Simulation summary

[r2SCAN] Zr4RhIr2 in R-3m: electric field gradient V_zz at Rh = -0.34 ×10²¹ V/m², electric field gradient asymmetry η at the rhodium nucleus = 0.00
[r2SCAN] PtNiSr6 in P-31c: electric field gradient V_zz at Sr = -5.95 ×10²¹ V/m², magnitude of the Sr quadrupole coupling constant = 43.9 MHz, highest Sr NQR frequency = 7.29 MHz, electric field gradient asymmetry η at the nickel nucleus = 0.00
[r2SCAN] LiSrIn in Imma: electric field gradient V_zz at Li = 0.16 ×10²¹ V/m², electric field gradient asymmetry η at the lithium nucleus = 0.03, magnitude of the Li quadrupole coupling constant = 0.159 MHz, highest Li NQR frequency = 0.080 MHz, electric field gradient V_zz at Sr = 1.80 ×10²¹ V/m², electric field gradient asymmetry η at the strontium nucleus = 0.50
[r2SCAN] YHfRu2 in P4/mmm: electric field gradient V_zz at Y = -3.24 ×10²¹ V/m², electric field gradient asymmetry η at the yttrium nucleus = 0.00, electric field gradient V_zz at Hf = 5.38 ×10²¹ V/m², electric field gradient asymmetry η at the hafnium nucleus = 0.00, magnitude of the Hf quadrupole coupling constant = 438 MHz, highest Hf NQR frequency = 93.9 MHz
[r2SCAN] Zr2N2Se in P-3m1: electric field gradient V_zz at Zr = 3.28 ×10²¹ V/m², electric field gradient asymmetry η at the zirconium nucleus = 0.00, magnitude of the Zr quadrupole coupling constant = 14.0 MHz, highest Zr NQR frequency = 4.19 MHz, electric field gradient V_zz at N = -0.78 ×10²¹ V/m², electric field gradient asymmetry η at the nitrogen nucleus = 0.00
[r2SCAN] Pt6Rh5Mn in Immm: electric field gradient V_zz at Mn = -0.14 ×10²¹ V/m², magnitude of the Mn quadrupole coupling constant = 1.13 MHz, highest Mn NQR frequency = 0.319 MHz
[r2SCAN] BiBa2TlO6 in C2/m: electric field gradient V_zz at Tl = 4.29 ×10²¹ V/m², electric field gradient asymmetry η at the thallium nucleus = 0.96, electric field gradient V_zz at Ba = -5.47 ×10²¹ V/m², electric field gradient asymmetry η at the barium nucleus = 0.66, magnitude of the Ba quadrupole coupling constant = 31.2 MHz, highest Ba NQR frequency = 16.7 MHz
[r2SCAN] LiCa2C3H in P4/mbm: electric field gradient V_zz at Li = -0.084 ×10²¹ V/m², electric field gradient asymmetry η at the lithium nucleus = 0.00, magnitude of the Li quadrupole coupling constant = 0.081 MHz, highest Li NQR frequency = 0.040 MHz, electric field gradient V_zz at Ca = 2.24 ×10²¹ V/m², electric field gradient asymmetry η at the calcium nucleus = 0.67
[r2SCAN] LiNpTiS4 in Imma: electric field gradient V_zz at Li = 0.03 ×10²¹ V/m², electric field gradient V_zz at Ti = 1.91 ×10²¹ V/m², electric field gradient asymmetry η at the titanium nucleus = 0.39, magnitude of the Ti quadrupole coupling constant = 11.4 MHz, highest Ti NQR frequency = 2.40 MHz
[r2SCAN] SnAu5Sb2 in P21/m: electric field gradient V_zz at Sn = -8.39 ×10²¹ V/m², electric field gradient asymmetry η at the tin nucleus = 0.74, electric field gradient V_zz at Sb = 3.67 ×10²¹ V/m², electric field gradient asymmetry η at the antimony nucleus = 0.99, magnitude of the Sb quadrupole coupling constant = 48.2 MHz, highest Sb NQR frequency = 12.8 MHz
[r2SCAN] RhSr4 in Fdd2: electric field gradient V_zz at Rh = -1.38 ×10²¹ V/m², electric field gradient asymmetry η at the rhodium nucleus = 0.35
[r2SCAN] Rh3Fe2Sr in P6/mmm: electric field gradient V_zz at Rh = -4.27 ×10²¹ V/m², electric field gradient asymmetry η at the rhodium nucleus = 0.90
[r2SCAN+rVV10] CdMgSe2 in P3m1: electric field gradient V_zz at Mg = 1.33 ×10²¹ V/m², electric field gradient asymmetry η at the magnesium nucleus = 0.00, magnitude of the Mg quadrupole coupling constant = 6.41 MHz, highest Mg NQR frequency = 1.92 MHz, electric field gradient V_zz at Cd = -8.79 ×10²¹ V/m², electric field gradient asymmetry η at the cadmium nucleus = 0.00
[r2SCAN+rVV10] PdNi2Te6 in P-31m: electric field gradient V_zz at Ni = 1.04 ×10²¹ V/m², electric field gradient asymmetry η at the nickel nucleus = 0.00, magnitude of the Ni quadrupole coupling constant = 4.07 MHz, highest Ni NQR frequency = 2.03 MHz, electric field gradient V_zz at Pd = 1.50 ×10²¹ V/m², electric field gradient asymmetry η at the palladium nucleus = 0.00
[r2SCAN] Y2Fe2RhIr2B4 in Fmmm: electric field gradient V_zz at Y = -8.27 ×10²¹ V/m², electric field gradient asymmetry η at the yttrium nucleus = 0.41, electric field gradient V_zz at Rh = 5.70 ×10²¹ V/m², electric field gradient asymmetry η at the rhodium nucleus = 0.93
[r2SCAN] PdFeAs6 in C2/m: electric field gradient V_zz at Fe = -1.54 ×10²¹ V/m², electric field gradient asymmetry η at the iron nucleus = 0.84